Calculated properties

indium gallium zinc oxide (InGaZnO4) [P2/m], defect pair of a Ga vacancy and a H interstitial defect, chemically ordered alloy / hybrid DFT (HSE06) (remark: the host may rearrange around v_Ga–H_i(0); the host may rearrange around v_Ga(0); v_Ga can rearrange into a lower defect) / binding energy (positive if they attract) (between neutral defects): 3.21 eV
SnAuTe3 [P-1] / r2SCAN+rVV10 / wavelength (dip in reflectance): 700 nm / reflectance (dip in reflectance): 44 %
Al2O3(01-12) [R-3c] on a BaNiO3(11-20) [P6_3/mmc] substrate / r2SCAN+rVV10 / work of separation: 1.36 J/m² / shortest distance across: 1.87 Å / interface dipole: 1.10 eV
P63/mmc NiAs(10-11) on C2/m In2Ge2O7(111) / r2SCAN+rVV10 (remark: this method failed a lab check: work of separation) / work of separation: 1.28 J/m²
Hg2MgSTe2 [Cm], Se incorporated on the Te sublattice (next to 3 Hg and 1 Mg), on 1 of 12 sublattice sites / DFT (r2SCAN) / substitution energy: -0.3 eV
tausonite (strontium titanium oxide), Cu incorporated on the Sr sublattice / DD-RSH-CAM (remark: The perfect crystal gains by a distortion that a defect or a carrier set off in another calculation, so it is probably unstable at 0 K, and these numbers are for the undistorted form) / transition level above valence band (+1/0): 0.60 eV / transition level below conduction band (+1/0): 3.66 eV / transition level above valence band (0/-1): 3.62 eV / transition level below conduction band (0/-1): 0.64 eV
AlMgF5 [P2_12_12_1] / DFT (r2SCAN) / energy of formation: -3.8 eV/atom
Sr2Re6S11 [R-3c] / hybrid DFT (HSE06) / theoretical band gap: 2.1 eV
Y3Bi2S [P-3m1] / DFT (r2SCAN) / lattice constant a: 4.279 Å / lattice constant c: 10.54 Å / density: 7.123 g/cm³ / mean distance to the nearest neighbour: 2.998 Å / shortest distance between two atoms: 2.886 Å
CaPuO8Se2 [P-1] / DFT (r2SCAN) / net moment: 0.2 μB/atom
K3Ta3O6(BO3)2 [P-62m] / DFT (r2SCAN) / mean Bader charge (K): 0.87 e / mean Bader charge (Ta): 3.09 e / mean Bader charge (B): 2.42 e / mean Bader charge (O): -1.39 e
anti-B-sesquioxide-type trimagnesium dinitride / DFT (r2SCAN) / energy above hull: 92 meV/atom / cohesive energy: 3.77 eV/atom / density: 2.91 g/cm³; vs experiment: Mg3N2 (Ia-3): cohesive energy = 442.96 kcal/mol (enthalpy of atomisation at 298.15 K); Mg3N2 (cubic, Ia-3): density = 2.71 g/cm³ (298 K)
Co7Fe5Si4 [P-43m] / DFT-PBEsol / phonon-limited resistivity at 300 K along the best direction: 8.64 μΩ cm / mean spin polarisation of a current that phonons alone scatter: 87 % / size of the mean spin polarisation of a current that phonons alone scatter: 87 % / largest spin polarisation along any direction of a current that phonons alone scatter: 87 %
CsGaSe2 [C2], neutral Cs vacancy, 32-atom cell / DFT-PBEsol / net spin moment of the cell: 0.964 μB / largest spin moment on one atom: 0.072 μB
ScSO5H [C2/c] / DFT (r2SCAN) / energy above hull: 0.0 meV/atom / cohesive energy: 5.14 eV/atom / density: 2.78 g/cm³
InGa3NAs3 [Pmm2] / hybrid DFT (HSE06) / energy of formation: -0.2 eV/atom
zinc metagermanate (ZnGeO3) [C2/c], at 300 kelvin / DFT (r2SCAN) / median speed (heat carriers along the best direction): 2.8 km/s / median lifetime (heat carriers along the best direction): 8.3 ps
Sn2Au2LaBa [P-3m1] / DFT (r2SCAN) / net moment: 0.1 μB/atom
TaHfCrO6 [P4_2nm] / r2SCAN+U / mean electron mass: 1.50 m_e
Zn2CdCaS4 [Amm2], +1.5% [100] uniaxial strain / DFT (r2SCAN) / energy relative to the unstrained cell: 0.997 meV/atom / uniaxial stress, positive in tension: 0.893 GPa
Ga4Ni3CoY2 [P-4m2] / DFT (r2SCAN) / mean Bader basin volume (Y): 15.3 Å³ / mean Bader basin volume (Co): 15.3 Å³ / mean Bader basin volume (Ni): 16.3 Å³ / mean Bader basin volume (Ga): 16.4 Å³
Cd6OS5 [P-4m2] / derived from HSE06 and from an estimate of the branch point (r2SCAN+rVV10) / shifted height of the branch point above the conduction-band bottom: -0.01 eV
GaCr2N [P6_3/mmc] / DFT (r2SCAN) / states at the Fermi level per eV per atom of its element (Cr 3d): 0.83 / states at the Fermi level per eV per atom of its element (Ga 4s): 0.017 / states at the Fermi level per eV per atom of its element (Ga 4p): 0.12 / states at the Fermi level per eV per atom of its element (N 2p): 0.080
AlFe6Ge [P4/mmm] / DFT (r2SCAN) / absorption of a small sphere in water (400 to 700 nm): 16 μm²/μm³ / absorption of a small sphere in water (700 to 1350 nm): 6.4 μm²/μm³
NbIr3(111) [Pm-3m] on an AlF3(0001) [R-3c] substrate / r2SCAN+rVV10 (remark: this method failed a lab check: work of separation) / work of separation: 1.01 J/m²
ScZrZn2 [P4/mmm] / DFT (r2SCAN) / site moments (Sc): 0.05 μB / site moments (Zr): 0.23 μB
RhCaO6Br [P312], -2.4% (0001) biaxial strain / HSE06+BSE / energy of the lowest bright exciton: 2.174 eV
CrAg3Cl7 [Cm] / hybrid DFT (HSE06) / sizes of the largest moments within atomic spheres (Cr): 2.74 μB / sizes of the largest moments within atomic spheres (Ag): 0.22 μB / sizes of the largest moments within atomic spheres (Cl): 0.16 μB
RhV [Cmmm] / SevenNet-l3i5 (machine-learned potential) (remark: without LO-TO splitting) / top optical phonon: 251 cm-1
SnInCu(110) slab [F-43m], 17.8 Å thick layer / DFT-PBEsol / work function: 4.3 eV
Bi3NbO7 [C2221], electrons / HSE06+SOC / highest power factor over relaxation time (with a coefficient of at least 100 microvolt per K, 300 K): 7.4 ×10¹⁰ W/(m K² s)
Al4V2Hf [I4/mmm] / DFT (r2SCAN) (remark: metallic, and in good metals electrons carry most of the heat) / bulk over shear modulus: 1.27 / longitudinal sound speed: 6.64 km/s / transverse sound speed: 4.12 km/s / mean sound speed: 4.54 km/s / Debye temperature: 538 K / minimum lattice thermal conductivity: 1.3 W/(m K)